DFT results

* monoclinic ZnCu2SiSe2S2 [C2, monoclinic], substitutional Co impurity at the Zn site, growth conditions giving the lowest defect formation energy: r²SCAN with HSE06 band edges (remark: further charges may be stable) defect formation energy of the +3 charge state for EF at the valence band edge 1.22 eV, defect formation energy of the +1 charge state for EF at the valence band edge 0.68 eV, defect formation energy of the 0 charge state for EF at the valence band edge 0.41 eV, defect formation energy of the -1 charge state for EF at the valence band edge 1.93 eV, defect formation energy of the -2 charge state for EF at the valence band edge 4.56 eV
* monoclinic PtP2S6 [C2, monoclinic], substitutional O impurity at the S site, Wyckoff 4c, x = 0.24, y = -0.0, z = 0.76, in the chemical potential limit that most favors the defect: r²SCAN+rVV10 with HSE06 band edges defect formation energy of the 0 charge state for EF at the valence band edge 1.12 eV, defect formation energy of the -1 charge state for EF at the valence band edge 2.61 eV
* trigonal ZnMg2O3 [P-3m1, trigonal], substitutional Al impurity at the Zn site, growth conditions giving the lowest defect formation energy: r²SCAN with HSE06 band edges defect formation energy of the +1 charge state for EF at the valence band edge -2.73 eV, defect formation energy of the 0 charge state for EF at the valence band edge 2.21 eV
* trigonal AlYTeO6 [P-31c, trigonal], substitutional F impurity at the O site, growth conditions giving the lowest defect formation energy: r²SCAN with HSE06 band edges (remark: further charges may be stable) defect formation energy of the +1 charge state for EF at the valence band edge -1.90 eV, defect formation energy of the 0 charge state for EF at the valence band edge 1.94 eV, defect formation energy of the -1 charge state for EF at the valence band edge 5.64 eV